Computed values

formula  space group  case  functional  remark  result
orthorhombic FeWSc  Imma, orthorhombic  -  DFT-r2SCAN  -  total DOS at the Fermi energy calculated with SOC 0.72 per eV per atom; cohesive energy with SOC 5.35 eV per atom
monoclinic Cu2Ba3As4  C2/m, monoclinic  -  DFT-HSE06  -  calculated energy band gap 0.00 eV
orthorhombic InMgSb  Pnma, orthorhombic  for T = 300 K  r2SCAN+rVV10  -  κ_lat 0.58 W m-1 K-1; isotope-pure lattice thermal conductivity (LTC) 0.58 W m-1 K-1; lattice thermal conductivity including grain-boundary scattering (100 nm grains) 0.48 W m-1 K-1; phonon thermal diffusivity D_ph 0.40 mm²/s; C_V 1.44 MJ/(m³ K); heat-capacity-weighted phonon–phonon linewidth in per cent of frequency 6.5
monoclinic HgTi2Br4  C2/m, monoclinic  -  DFT-r2SCAN  -  formation energy from the elements -1.20 eV per atom
cubic ZnMoTi2  Fm-3m, cubic  -  DFT-r2SCAN  -  reflectance dip wavelength 570 nm; reflectance at the dip 52 %
orthorhombic ZnSrBaTe3  Pnma, orthorhombic  -  r2SCAN+rVV10  -  Bader partial charge averaged over Ba sites 1.41 e; Bader partial charge averaged over Sr sites 1.50 e; Bader partial charge averaged over Zn sites 0.56 e; Bader partial charge averaged over Te sites -1.16 e
monoclinic V2CaO2F8  C2/m, monoclinic  electrons  r2SCAN+SOC  The electrons are so heavy that they may hop rather than move in bands, which the calculation assumes  Seebeck coefficient S at T = 600 K and doping concentration 1e+18 cm⁻³ -846 μV/K; Seebeck coefficient S at T = 600 K and doping concentration 1e+19 cm⁻³ -647 μV/K; Seebeck coefficient S at T = 600 K and doping concentration 1e+20 cm⁻³ -449 μV/K; Seebeck coefficient S at T = 600 K and doping concentration 1e+21 cm⁻³ -249 μV/K
Mn5Si2Al  I4/mmm  on the lattice of Mn5Ga2Al  DFT-PBEsol  -  electronic density of states near the Fermi level (within about 0.2 eV) 0.642 states/eV per atom; spin polarisation of the electronic states near the Fermi level -16.98 %; maximum atom-resolved spin moment 1.727 Bohr magnetons; magnetocrystalline anisotropy per atom (positive favours an easy axis over an easy plane) 0.132 meV atom⁻¹; K_u 1.732 MJ/m³; element-resolved orbital moment for the most magnetic element 0.021 Bohr magnetons
monoclinic AgYSr2Se4  P2/m, monoclinic  -  r2SCAN+rVV10 shifted to the HSE06 gap  -  long-wavelength refractive index 2.43; ε_∞ 5.92; index of refraction n for 589 nm light 2.62; long-wavelength Δn 0.058; birefringence (λ = 589 nm) 0.087; direct absorption edge (α = 1 μm⁻¹) 2.76 eV
orthorhombic La3AtO7  Cmcm, orthorhombic  -  r2SCAN shifted to the HSE06 gap  -  refractive index for 589 nm light polarised parallel to the a-axis 2.29; index of refraction for b-polarized light (589 nm) 2.28; refractive index for 589 nm light polarised parallel to the c-axis 2.28
tetragonal BiAu2BaSb  P4/nmm, tetragonal  -  DFT-HSE06  -  calculated E_gap with SO coupling 0.00 eV
C30H40Br2O2S2  P-1  -  r2SCAN+rVV10 shifted to the HSE06 gap  -  direct absorption edge (α = 1 μm⁻¹) 4.36 eV; calculated absorption onset relative to the band gap 0.39 eV; direct absorption edge (α = 10 μm⁻¹) 4.43 eV; linear absorption coefficient (direct transitions, 589 nm) 0.00 per μm; maximum theoretical PV efficiency for a 0.5-micrometer-thick absorber (direct absorption only) 0.0 %
rhombohedral FeZn2SbO6  R3, rhombohedral  -  r2SCAN+U  -  calculated energy band gap 2.53 eV
Heusler MnRu2Si  Fm-3m, cubic  -  optB86b-vdW  -  μ_spin(Mn) 2.92 Bohr magnetons
quartz (SiO2)  P3_221, trigonal  complex formed by a Ga substitutional on Si and a Sn substitutional on Si  DFT-HSE06  the host may rearrange around Ga_Si–Sn_Si(+1)  ε(+1/0) − E_v 0.16 eV; E_c − ε(+1/0) 7.62 eV
Ba6Te3Se2S  C2/m  -  r2SCAN+rVV10  -  density-of-states mass of conduction electrons 0.99 mₑ; N_C (300 K) 2.5e+19 cm⁻³; gap to the next-higher conduction band 0.45 eV; effective mass of a hole (m*_h) 0.79 mₑ; hole DOS effective mass 1.3 mₑ; effective density of states for holes at room temperature 3.8e+19 cm⁻³